Simulation summary

Task: estimate the DFT-HSE06 result for double perovskite Sr₂FeIrO₆ (C2/m).
Answer: total spin moment per formula unit 0.00 μB

Q: What does DFT (LDA) give for orthorhombic RuCo (Pmma)?
A: The total spin moment per formula unit is 0.42 μB.